Calculated properties

With DFT (r2SCAN), we obtain for La2Mg3Zn (space group R-3m) a volume of the conventional unit cell (hexagonal axes) of 469.3 Å³ and a number of formula units Z of 3.
With DFT (r2SCAN), we obtain for VRuRh (space group P3m1, #156) a cell volume (Z = 2) of 80.82 Å³ and a volume per atom of 13.47 Å³.
With PET-MAD-S 1.6 (machine-learned potential), we obtain for AlSc2N3 (space group I4/mmm, #139) a cell volume of 124.8 Å³ and a number of atoms in the cell of 12.
With DFT-PBEsol, we obtain for NaCuHgTe2 (space group P-4m2, #115) a unit cell volume (Z = 1) of 138.8 Å³ and a volume per atom of 27.76 Å³.
With EAM (force field), we obtain for TaCo2Ni (space group I-4m2, #119) a unit cell volume of 97.49 Å³, a number of atoms in the cell of 8 and a volume per atom of 12.19 Å³.
Calculations on Sr4LaMn5O15 (space group C2/m, #12) with r2SCAN+U yield a volume of the unit cell (Z = 2) of 560.0 Å³.
Calculations on Ti3Se2S4 (space group C2/m, #12) with HSE06+D3(BJ) yield a cell volume V (18 atoms) of 337.7 Å³.
With DFT-PBEsol, we obtain for TiMo2CrC4 (space group Pmm2, #25) a volume of the conventional unit cell (8 atoms) of 77.73 Å³.
With DFT-PBEsol, we obtain for bcc indium a cell volume of 51.38 Å³, a number of atoms in the cell of 2 and a volume per atom of 25.69 Å³.
With WC, we obtain for HgSe2 (space group Pa-3, #205) a cell volume of 299.7 Å³ and a number of formula units Z of 4.
With LC-ωPBE, we obtain for MgHg5Se4Te2 (space group P3m1, #156) a unit cell volume (Z = 1) of 352.0 Å³ and a volume per atom of 29.33 Å³.
Calculations on CuCo3 (space group P-6m2) with DFT (r2SCAN) yield a conventional cell volume (4 atoms) of 43.69 Å³.
Calculations on La4Pd3Li (space group Pmm2, #25) with DFT (r2SCAN) yield a volume of the unit cell of 211.4 Å³ and a number of formula units Z of 1.
With DFT (r2SCAN), we obtain for HfPdAs2 (space group P4/nmm, #129) a unit cell volume (8 atoms) of 138.7 Å³.
With DFT-PBEsol, we obtain for NbW2MoSi8 (space group Cmmm, #65) a conventional cell volume of 326.1 Å³ and a number of formula units Z of 2.
Calculations on Hg8Zn3CoSe12 (space group P1, #1) with r2SCAN+rVV10 yield a volume of the unit cell (24 atoms) of 633.6 Å³ and a volume per atom of 26.40 Å³.